Simulation summary

ordered CaMg₀.₅Zn₁.₅ in No. 166 by r2SCAN => distance to the convex hull 51 meV/atom, cohesive energy per atom 1.94 eV per atom, density of states at the Fermi level 0.57 per eV per atom, band-structure Sommerfeld coefficient γ_band 4.05 mJ/(mol K²), mass per unit volume 3.87 g/cm^3
Mg2Ni2Ta2O9 in P-3c1 by r2SCAN+U, quasi-harmonic to first order, at constant pressure, with the electrons' part, if any => heat capacity at constant pressure at 300 K (r2SCAN+U) 286 J/(mol K)
Sc2Cu5Zn12 in R-3m by r2SCAN => distance to the convex hull 3 meV/atom, cohesive energy per atom 2.60 eV per atom, density of states at the Fermi level 0.38 per eV per atom, band-structure Sommerfeld coefficient γ_band 16.9 mJ/(mol K²), mass per unit volume 7.33 g/cm^3
BaIr₄Ga₆ in No. 187 by r2SCAN => distance to the convex hull 110 meV/atom, cohesive energy per atom 4.79 eV per atom, density of states at the Fermi level 0.41 per eV per atom, band-structure Sommerfeld coefficient γ_band 10.7 mJ/(mol K²), mass per unit volume 11.59 g/cm^3, formation energy E_f calculated with spin–orbit coupling (SOC) -0.458 eV per atom
CeNdN2 in R-3m by r2SCAN => distance to the convex hull 0.0 meV/atom, density of states at the Fermi level 0.52 per eV per atom, band-structure Sommerfeld coefficient γ_band 4.88 mJ/(mol K²), mass per unit volume 7.79 g/cm^3, net magnetic moment excluding Nd 4f moments 0.00 μB per formula unit
columbite-type magnesium metavanadate (MgV2O6) in No. 60 by r2SCAN => heat capacity at 50 K and constant volume 11.7 J/(mol K), heat capacity at 100 K and constant volume 50.4 J/(mol K), heat capacity at 200 K and constant volume 120.6 J/(mol K), heat capacity at 298 K and constant volume 160.2 J/(mol K), heat capacity at 600 K and constant volume 203.4 J/(mol K), heat capacity at 1000 K and constant volume 216.0 J/(mol K) [expt.: MgV2O6 (C2/m): heat capacity = 165.5 J/(mol K) (295.95 K)]
NiCo4Ge2 in R-3m, +1.5% biaxial strain in the (0001) plane by PBEsol+DMFT => Sommerfeld coefficient 37.289 mJ/(mol K²)
Hf₃Zr₃VBi₂ in No. 189 by PBEsol+DMFT => Sommerfeld coefficient 24.057 mJ/(mol K²)
ErIrGe₂ in No. 71 by r2SCAN, quasi-harmonic to first order, at constant pressure, with the electrons' part, if any => C_p(300 K) from r2SCAN 97.2 J/(mol K)
terbium oxyselenide (Tb₂O₂Se) in No. 164 by r2SCAN+rVV10, harmonic => maximum phonon frequency (r2SCAN) 561 1/cm, r2SCAN vibrational entropy at 298 K 132.5 J/(mol K), max. imag. phonon freq. (r2SCAN, listed as negative, 0 if none) 0 1/cm, harmonic volumetric heat capacity at 298 K (dispersion-corrected r2SCAN) 2.060 MJ/(m³·K)
YAu₂Zn in No. 166 by r2SCAN => distance to the convex hull 48 meV/atom, cohesive energy per atom 3.79 eV per atom, density of states at the Fermi level 0.48 per eV per atom, band-structure Sommerfeld coefficient γ_band 4.48 mJ/(mol K²), mass per unit volume 11.44 g/cm^3, formation energy E_f calculated with spin–orbit coupling (SOC) -0.700 eV per atom
KAu₂O₄ in No. 88 by r2SCAN => vibrational contribution to the entropy at 50 K 20.3 J/(mol K), vibrational contribution to the entropy at 100 K 57.4 J/(mol K), vibrational contribution to the entropy at 200 K 122.5 J/(mol K), vibrational contribution to the entropy at 298 K 173.6 J/(mol K), vibrational contribution to the entropy at 600 K 280.7 J/(mol K), vibrational contribution to the entropy at 1000 K 366.1 J/(mol K)